When Cu₆HfTaTe₇I in R3m, no. 160 (temperature: 300, bands: hse06, carriers: electrons, doping: 19) is calculated with r²SCAN's bands fitted to HSE06's (with spin-orbit coupling), the electronic band gap used (HSE06 hybrid functional, spin-orbit effects included) is 1.73 eV.
When RuInGa2 in P21/c (temperature: 300, bands: hse06, carriers: holes, doping: 19) is calculated with r²SCAN's bands fitted to HSE06's (with spin-orbit coupling), the electronic band gap used (HSE06 hybrid functional, spin-orbit effects included) is 0.67 eV.
We ran r²SCAN's bands fitted to HSE06's (with spin-orbit coupling) on Ga₇AlSb₈ in F4̄3m, no. 216 and found that its electronic band gap used (HSE06 hybrid functional, spin-orbit effects included) is 0.76 eV.
We ran r²SCAN's bands fitted to HSE06's (with spin-orbit coupling) on Ag₂In₂Te₃Se in C2, no. 5 and found that its electronic band gap used (HSE06 hybrid functional, spin-orbit effects included) is 0.79 eV.
We ran r²SCAN's bands fitted to HSE06's (with spin-orbit coupling) on Ba3SrMo4O16 in P-4 (temperature: 900, bands: hse06, carriers: electrons, doping: 19) and found that its electronic band gap used (HSE06 hybrid functional, spin-orbit effects included) is 5.43 eV.
We ran r²SCAN's bands fitted to HSE06's (with spin-orbit coupling) on Ba2CuScO4 in P4/mmm and found that its electronic band gap used (HSE06 hybrid functional, spin-orbit effects included) is 3.41 eV.
When SrNiC₂ in P4₁, no. 76 (temperature: 600, bands: hse06, carriers: electrons, doping: 19) is calculated with r²SCAN's bands fitted to HSE06's (with spin-orbit coupling), the electronic band gap used (HSE06 hybrid functional, spin-orbit effects included) is 1.24 eV.